Simulation summary

r2SCAN with independent particles and HSE06's gap, at long wavelengths run on chalcopyrite-type ZnGeP2 finished: independent-particle birefringence Δn in the long-wavelength limit = 0.019, index of refraction n(λ → ∞) at the independent-particle level = 3.15; vs experiment: size of the birefringence = 0.039 (single crystal, positive (ne > no)), refractive index = 3.1 (chalcopyrite, mid-infrared)